Q: What does r2SCAN+U give for Li5Ni4AlO10 (P1)?
A: The total magnetic moment per atom is 0.00 Bohr magnetons per atom.

Task: estimate the DFT (r2SCAN) result for tetragonal MnCu3Al4 (P4/mmm).
Answer: total magnetic moment per atom 0.00 Bohr magnetons per atom

Task: estimate the r2SCAN+U result for monoclinic Ba2FeTeO6 (C2/m).
Answer: total magnetic moment per atom 0.00 Bohr magnetons per atom

Q: What does DFT (r2SCAN) give for orthorhombic Cs2Zn3S4 (Ibam)?
A: The total magnetic moment per atom is 0.00 Bohr magnetons per atom.

Task: estimate the DFT (r2SCAN) result for orthorhombic MoPd3 (Pmmn).
Answer: total magnetic moment per atom 0.00 Bohr magnetons per atom

Task: estimate the DFT (r2SCAN) result for monoclinic Li3Ca2RuO6 (C2/m).
Answer: total magnetic moment per atom 0.00 Bohr magnetons per atom

Task: estimate the r2SCAN+rVV10 result for cubic RaSnO3 (Pm-3m).
Answer: total magnetic moment per atom 0.00 Bohr magnetons per atom

Task: estimate the r2SCAN+rVV10 result for monoclinic Tl2Zn2PuTe4 (C2/m).
Answer: total magnetic moment per atom 0.00 Bohr magnetons per atom

Q: What does r2SCAN+rVV10 give for cubic SrZr3N4 (Pm-3m)?
A: The total magnetic moment per atom is 0.00 Bohr magnetons per atom.

Task: estimate the DFT (r2SCAN) result for 6H-perovskite Ba3LuIr2O9.
Answer: total magnetic moment per atom 0.06 Bohr magnetons per atom

Task: estimate the r2SCAN+U+rVV10 result for monoclinic Cr(NH3)2F3 (C2/m).
Answer: total magnetic moment per atom 0.00 Bohr magnetons per atom

Task: estimate the DFT-PBEsol result for hexagonal CoNiPd2 (P-6m2).
Answer: total magnetic moment per atom 0.82 Bohr magnetons per atom

Q: What does v2-sregTM give for Ti2AgAu (Pmm2) (1 + 1 superlattice)?
A: The total magnetic moment per atom is 0.53 Bohr magnetons per atom.

Task: estimate the DFT (r2SCAN) result for cubic perovskite BaNpO3.
Answer: total magnetic moment per atom 0.00 Bohr magnetons per atom

Q: What does r2SCAN+U give for reppiaite (Mn5V2O8(OH)4)?
A: The total magnetic moment per atom is 0.00 Bohr magnetons per atom.

Q: What does DFT (r2SCAN) give for orthorhombic Ti3GaC (Cmmm)?
A: The total magnetic moment per atom is 0.00 Bohr magnetons per atom.

Task: estimate the r2SCAN+U result for rhombohedral CaBi2MnO6 (R3).
Answer: total magnetic moment per atom 0.00 Bohr magnetons per atom

Task: estimate the r2SCAN+rVV10 result for NH4AmHP3O10 (P-1).
Answer: total magnetic moment per atom 0.30 Bohr magnetons per atom

Task: estimate the DFT (r2SCAN) result for trigonal Zr8Rh4B19 (P-3m1).
Answer: total magnetic moment per atom 0.00 Bohr magnetons per atom

Task: estimate the DFT (r2SCAN) result for MgLaMn2Al (I-4m2) (remark: doubtful: it relaxed to a cell whose proportions differ from the given one's by over 8%).
Answer: total magnetic moment per atom 1.43 Bohr magnetons per atom

Task: estimate the DFT (LDA) result for Sc6Mg2Zn (I4/mmm).
Answer: total magnetic moment per atom 0.00 Bohr magnetons per atom

Q: What does DFT (r2SCAN) give for CuAlS2 (Pmc21)?
A: The total magnetic moment per atom is 0.00 Bohr magnetons per atom.

Q: What does r2SCAN+U+rVV10 give for triclinic AuCrF7 (P-1) (remark: the magnetic order is undecided)?
A: The total magnetic moment per atom is 0.22 Bohr magnetons per atom.

Task: estimate the DFT (r2SCAN) result for cubic Mn2TiGa (Fm-3m).
Answer: total magnetic moment per atom 1.20 Bohr magnetons per atom